YbFe4Cm3O12 (#6)
functional: r2SCAN+U
per-atom curium 6d orbital population (occupied states): 1.2
occupied Cm 6d band center relative to the VBM: -3.30 eV
per-atom curium 5f orbital population (occupied states): 7.1
occupied Cm 5f band center relative to the VBM: -0.82 eV
occupation n_2p per O atom: 5.0
mean energy of the filled oxygen 2p states measured from the valence band edge: -2.70 eV

Ti3Te (#221)
functional: DFT-r2SCAN
occupation n_3d per Ti atom: 3.1
occupied Ti 3d band center relative to the Fermi level: -1.32 eV
occupation n_5s per Te atom: 1.6
occupied Te 5s band center relative to the Fermi level: -13.46 eV
occupation n_5p per Te atom: 4.3
occupied Te 5p band center relative to the Fermi level: -5.50 eV

GaZn2La8 (#12)
functional: DFT-r2SCAN
occupation n_4s per Ga atom: 1.3
occupied Ga 4s band center relative to the Fermi level: -5.81 eV
occupation n_4p per Ga atom: 2.1
occupied Ga 4p band center relative to the Fermi level: -1.31 eV

Mn5CoSe12 (#12)
functional: r2SCAN+rVV10
occupation n_3d per Co atom: 7.7
occupied Co 3d band center relative to the Fermi level: -1.65 eV
occupation n_3d per Mn atom: 5.3
occupied Mn 3d band center relative to the Fermi level: -3.57 eV
occupation n_4p per Se atom: 4.5
occupied Se 4p band center relative to the Fermi level: -3.21 eV

Co8Y3La (#160)
functional: DFT-r2SCAN
occupation n_5d per La atom: 2.8
occupied La 5d band center relative to the Fermi level: -2.47 eV
occupation n_4f per La atom: 0.3
occupied La 4f band center relative to the Fermi level: -1.64 eV
occupation n_4d per Y atom: 2.3
occupied Y 4d band center relative to the Fermi level: -2.45 eV

Cu3NiSr2Sb4 (#115)
functional: DFT-r2SCAN
occupation n_5p per Sb atom: 4.1
occupied Sb 5p band center relative to the Fermi level: -3.38 eV

TaLaBa2O6 (#12)
functional: DFT-r2SCAN
occupation n_5p per Ba atom: 5.9
mean energy of the filled barium 5p states measured from the valence band edge: -10.72 eV
occupation n_5d per La atom: 1.3
mean energy of the filled lanthanum 5d states measured from the valence band edge: -2.20 eV
occupation n_4f per La atom: 0.3
mean energy of the filled lanthanum 4f states measured from the valence band edge: -1.15 eV

MnLa4Si3O13 (#173)
functional: r2SCAN+U
occupation n_3p per Si atom: 0.9
mean energy of the filled silicon 3p states measured from the valence band edge: -4.37 eV
occupation n_2p per O atom: 5.0
mean energy of the filled oxygen 2p states measured from the valence band edge: -2.67 eV

GdTe2 (gadolinium ditelluride) (#129)
functional: r2SCAN+rVV10
occupation n_5d per Gd atom: 2.0
occupation n_4f per Gd atom: 7.1
occupied Gd 4f band center relative to the Fermi level: -6.21 eV
occupation n_5s per Te atom: 1.8
occupied Te 5s band center relative to the Fermi level: -11.65 eV
occupation n_5p per Te atom: 4.4

WTiAs4 (#8)
functional: DFT-r2SCAN
occupation n_4p per As atom: 3.5
occupied As 4p band center relative to the Fermi level: -3.73 eV

Au2InSbSe4 (P1)
functional: r2SCAN+rVV10
occupation n_5d per Au atom: 9.6
mean energy of the filled gold 5d states measured from the valence band edge: -3.29 eV
occupation n_5s per In atom: 1.1
mean energy of the filled indium 5s states measured from the valence band edge: -6.13 eV
occupation n_5p per In atom: 1.6
occupation n_5s per Sb atom: 1.9

Pd2Ca2Ge (#43)
functional: DFT-r2SCAN
occupation n_4d per Pd atom: 9.5
occupied Pd 4d band center relative to the Fermi level: -3.45 eV
occupation n_4s per Ge atom: 1.6
occupied Ge 4s band center relative to the Fermi level: -8.95 eV
occupation n_4p per Ge atom: 3.6
occupied Ge 4p band center relative to the Fermi level: -2.89 eV

BaPdPtAl2 (P4/nmm)
functional: DFT-r2SCAN
occupation n_3p per Al atom: 2.2
occupied Al 3p band center relative to the Fermi level: -3.01 eV

AuZr2Sb3 (#115)
functional: DFT-r2SCAN
occupation n_5p per Sb atom: 3.6
occupied Sb 5p band center relative to the Fermi level: -2.78 eV

RaGaSiH (P3m1)
functional: DFT-r2SCAN
occupation n_4s per Ga atom: 1.1
mean energy of the filled gallium 4s states measured from the valence band edge: -6.70 eV
occupation n_4p per Ga atom: 2.3
mean energy of the filled gallium 4p states measured from the valence band edge: -3.37 eV
occupation n_3p per Si atom: 3.4
mean energy of the filled silicon 3p states measured from the valence band edge: -1.51 eV

U2Ru3Si5 (C2/c)
functional: DFT-r2SCAN
occupation n_3p per Si atom: 2.6
occupied Si 3p band center relative to the Fermi level: -3.80 eV

NbKS2 (#194)
functional: DFT-r2SCAN
occupation n_3p per K atom: 6.0
mean energy of the filled potassium 3p states measured from the valence band edge: -15.89 eV
occupation n_4d per Nb atom: 4.2
mean energy of the filled niobium 4d states measured from the valence band edge: -3.29 eV
occupation n_3p per S atom: 4.7
mean energy of the filled sulfur 3p states measured from the valence band edge: -4.33 eV

Pu2PaCs3Se6 (#12)
functional: r2SCAN+rVV10
occupation n_5f per Pu atom: 5.5
occupied Pu 5f band center relative to the Fermi level: -0.91 eV
occupation n_4p per Se atom: 4.7
occupied Se 4p band center relative to the Fermi level: -3.53 eV

C10H13ClN4O3 (#2)
functional: r2SCAN+rVV10
occupation n_2p per C atom: 2.5
mean energy of the filled carbon 2p states measured from the valence band edge: -5.73 eV
occupation n_1s per H atom: 0.6
mean energy of the filled hydrogen 1s states measured from the valence band edge: -5.80 eV
occupation n_2p per O atom: 4.7
mean energy of the filled oxygen 2p states measured from the valence band edge: -3.12 eV

Y3Pd7P4 (C2/m)
functional: DFT-r2SCAN
occupation n_4d per Y atom: 2.1
occupied Y 4d band center relative to the Fermi level: -3.08 eV
occupation n_4d per Pd atom: 9.2
occupied Pd 4d band center relative to the Fermi level: -3.47 eV
occupation n_3p per P atom: 3.8
occupied P 3p band center relative to the Fermi level: -4.16 eV

BaAu2In2 (Pnma)
functional: DFT-r2SCAN
occupation n_5p per In atom: 2.4
occupied In 5p band center relative to the Fermi level: -2.75 eV

C14H8Cl2N2O4 (#2)
functional: r2SCAN+rVV10
occupation n_2p per C atom: 2.5
mean energy of the filled carbon 2p states measured from the valence band edge: -5.57 eV
occupation n_1s per H atom: 0.6
mean energy of the filled hydrogen 1s states measured from the valence band edge: -6.49 eV
occupation n_2p per O atom: 4.6
mean energy of the filled oxygen 2p states measured from the valence band edge: -4.55 eV

CuCaSrGeSi2 (#69)
functional: DFT-r2SCAN
occupation n_3d per Cu atom: 9.8
occupied Cu 3d band center relative to the Fermi level: -3.45 eV
occupation n_4s per Ge atom: 1.5
occupied Ge 4s band center relative to the Fermi level: -8.90 eV
occupation n_4p per Ge atom: 3.6
occupied Ge 4p band center relative to the Fermi level: -2.74 eV

FrAsTeO6 (#149)
functional: DFT-r2SCAN
occupation n_4s per As atom: 0.7
mean energy of the filled arsenic 4s states measured from the valence band edge: -9.10 eV
occupation n_4p per As atom: 1.2
mean energy of the filled arsenic 4p states measured from the valence band edge: -4.83 eV
occupation n_5s per Te atom: 0.8
mean energy of the filled tellurium 5s states measured from the valence band edge: -9.29 eV